DFT results

According to r2SCAN+rVV10, LiTiTe2 (P-3m1) has a cell volume (4 atoms) of 93.76 Å³.
According to PBE, Sc5PtSb3 (P6_3/mcm) has a cell volume (18 atoms) of 392.4 Å³.